Computed values

When CoGeNS$_{2}$ (Pmm2) is calculated with r2SCAN+rVV10, the formation energy is -0.27 eV/atom.